Calculations on the Dy_La defect in orthorhombic La3GaO6 [Cmc2_1, #36] (8b site (0.19, 0.39, 0.04), under growth conditions most favorable to the defect) with r2SCAN with HSE06 band edges (remark: further charges may be stable) yield an E_form (E_F at midgap) of 0.37 eV.